DFT (PBEsol) predicts that MnPd5 (P-62m) (remark: not the ground state) has a total spin moment of 4.99 μB per formula unit.

WC gives V3Te2Se (No. 187) (remark: another spin order may be lower) a magnetic moment per formula unit of 5.30 μB.

r2SCAN+U predicts that Rb4Mn3F11 (No. 123) (remark: the magnetic order is undecided) has a magnetic moment of 4.19 μB per formula unit.

WC gives CeSbTe (No. 129) (remark: other calculations of this phase find no net moment) a magnetic moment of 0.60 μB/formula unit.

DFT (r2SCAN) predicts that Cs3Hg2PdF9 (No. 164) has a magnetic moment of 0.00 μB per formula unit.

DFT (r2SCAN) gives AgBiFe2O6(O2) (P1) a total spin moment of 2.00 μB per formula unit.

PBE+U predicts that Fe2O3 (No. 167) (remark: other calculations of this phase find no net moment) has a magnetic moment per formula unit of 9.97 μB.

r2SCAN+U gives SrV3O9 (No. 20) (remark: the magnetic order is undecided) a net moment per formula unit of 1.00 μB.

DFT (PBE) gives CrHfCN (P4/mmm) (remark: another spin order may be lower) a magnetic moment of 2.28 μB per formula unit.

DFT (r2SCAN) predicts that Cr2IrB2 (No. 58) has a total magnetic moment of 0.00 μB/formula unit.

revTPSS gives VFe2 (No. 139) (remark: doubtful) a magnetic moment of 3.26 μB/formula unit.

PBEsol+U predicts that LaIrBiO6 (No. 149) (remark: another spin order may be lower) has a total magnetic moment per formula unit of 1.01 μB.

hybrid DFT (HSE06) predicts that CuCo5 (No. 65) (remark: another spin order may be lower) has a magnetic moment of 9.56 μB per formula unit.

r2SCAN+rVV10 predicts that Cs5(N3)Cl4 (P4/mmm) has a net magnetic moment of 0.00 μB per formula unit.

DFT (r2SCAN) gives Rb3Ca2VMo2O12 (No. 15) a magnetic moment of 0.00 μB per formula unit.

LAK gives Ba2MoWO6 (Fm-3m) a magnetic moment of 2.0 μB/formula unit.

DFT (r2SCAN) gives Ti4Co3Zn (No. 47) a net magnetic moment of 2.68 μB per formula unit.

r2SCAN+rVV10 predicts that W2MoTe6 (No. 8) has a magnetic moment of 0.00 μB per formula unit.

DFT (r2SCAN) predicts that LiCe2CuO2Te2 (No. 115) has a magnetic moment of 0.00 μB/formula unit.

DFT (PBEsol) gives Co3Pt2PdNi6 (No. 25) (remark: another spin order may be lower) a magnetic moment of 10.32 μB per formula unit.

rVV10 gives LaRu4P12 (Im-3) a total magnetic moment per formula unit of 0.00 μB.

DFT (r2SCAN) predicts that Co2MnSn (Fm-3m) has a net moment of 5.2 μB/formula unit.

DFT (r2SCAN) predicts that CoOs3 (P-6m2) has a net magnetic moment of 1.65 μB/formula unit.

DFT (r2SCAN) predicts that AgAlSiS4 (No. 7) has a total spin moment of 0.00 μB per formula unit.